crystal & space group & system & theory & heat-carrier mean free path (median) [nm] & median heat-carrier speed [km/s] & median phonon lifetime (heat-carrying modes) [ps] \\
\hline
cubic Sc$_{5}$AgTe$_{8}$ & F$\bar{4}$3m & temperature: 300 K & r2SCAN+rVV10 & 69 & 1.5 & 28 \\